DFT results

Compound; Space group; System; Functional; Result
Ti3NbN4; Pm-3m; at: R; r2SCAN, harmonic, at constant volume; molar heat capacity at constant volume at 298 K (harmonic, r²SCAN) 152.0 J/(mol K)
ScMgCuZn; F-43m; -; r2SCAN meta-GGA; "ΔE_hull 5 meV/atom; cohesive energy per atom 3.04 eV/atom; total density of states (TDOS) at EF 0.50 per eV per atom; bare Sommerfeld coefficient 4.72 mJ/(mol K²); density ρ 4.93 g/cm^3"